| crystal | space group | method | result |
|---|---|---|---|
| Cd2AsCl | P3m1, trigonal | PET-OMAD-S+D3(BJ) (machine-learned potential) | cell volume V (Z = 1) 109.3 Å³ |
| K2Na2HgAs2 | R-3m, rhombohedral | HSE06 | cell volume (hexagonal axes, Z = 3) 713.3 Å³ |
| Hf3TiBi2P2 | P3m1, trigonal | PET-OMAD-S (machine-learned potential) | cell volume V 160.8 Å³; number of formula units Z 1 |
| Sc2TiAlO6 | P4/mmm, tetragonal | r2SCAN | conventional cell volume 102.9 Å³; number of formula units Z 1; volume per atom 10.29 Å³ |
| Sr2PdAg | P4/mmm, tetragonal | MS2 | volume of the unit cell (4 atoms) 110.3 Å³; volume per atom 27.57 Å³ |
| LiBiMoO6 | Imma | PBEsol | conventional cell volume 568.7 Å³; number of formula units Z 4 |
| Au4Ag2Li2Cd | C2/m, monoclinic | r2SCAN | conventional cell volume 305.1 Å³; number of atoms in the cell 18; volume per atom 16.95 Å³ |
| TaNbCN | P-3m1 | r2SCAN | unit cell volume (8 atoms) 90.44 Å³ |
| rock-salt hafnium nitride | - | SevenNet-l3i5 (machine-learned potential) | unit-cell volume (Z = 4) 93.40 Å³ |
| NaAcTe2 | R-3m, rhombohedral | r2SCAN+rVV10 | cell volume (hexagonal axes) 435.7 Å³; number of atoms in the cell 12 |
| calcium bismuth niobate | Cmc21, orthorhombic | r2SCAN | conventional cell volume (56 atoms) 751.5 Å³ |
| Ru2GaP | P4/mmm, tetragonal | SCAN | cell volume 50.93 Å³; number of formula units Z 1 |